DFT results

Calculations on RhSb3S8 [R-3m, no. 166] (calculated at 300 K) with r2SCAN+rVV10 yield a frequency below which heat is carried (50%) of 46 cm-1 and a frequency below which heat is carried (90%) of 116 cm-1.
With r2SCAN+rVV10, we obtain for DyGdSe2I2 [Pmm2, no. 25] an electron mass (along b) of 2.7 m_e, an electron mass (along a) of 5.0 m_e and an electron mass (along c) of 12 m_e.
Calculations on the O 1s level in ScY7O12 [C2/c, no. 15] (reference: IrO2, in space group 136) with r²SCAN yield a binding energy from the valence band top of 527.45 eV, a binding energy shift of -2.55 eV, an initial state part of the shift of -4.22 eV and a screening part of the shift of 1.67 eV.
With HSE06, we obtain for In substituting for Hg (site 2 of 2) in CdHg3Zn4Te8 [Pmm2] (1 in 6) a calculated widest gap near the Fermi level of 0.865 eV and a calculated gap between filled and empty levels of 0.000 eV.
Calculations on Al3Cu2FeTi3 [P-62m, no. 189] with r²SCAN yield a calculated band gap of 0.00 eV.
With r²SCAN, we obtain for SrPd2CuGa4 [R-3m] a volume of 18.3 Å³ per atom.
With r²SCAN, we obtain for Sc5Co4Pd [P4/mmm] a density of states within about 0.2 eV of the Fermi level of 0.497 states/eV per atom.
Calculations on Th3Ga3CsTe3 [C2/m, no. 12] with r2SCAN+rVV10 yield a density of 7.16 g/cm³, an energy above competing phases of 22 meV/atom, a cohesive energy of 4.75 eV/atom and a states at Fermi level of 0.29 per eV per atom.